Computed values

When Cd₂CuGaSe₄ (I4̄2m) is calculated with r²SCAN+rVV10 and r²SCAN, the maximum longitudinal piezoelectric stress coefficient is 0.21 C/m², the maximum longitudinal piezoelectric coefficient d33* is 3.8 pC/N, the maximum piezoelectric strain constant in shear is 8.1 pC/N, the absolute value of the hydrostatic piezoelectric charge coefficient is 0.0 pC/N, the piezoelectric voltage constant g33 maximized over crystal orientation is 37.3 mV m/N and the largest squared electromechanical coupling coefficient for thickness vibration is 0.4 %.
When BaSc2S4 (Pnma) (at 300 K) is calculated with r²SCAN, the v_median of heat carriers along the axis of largest κ is 1.8 km/s and the median relaxation time of heat-carrying phonons along the highest-κ direction is 6.1 ps.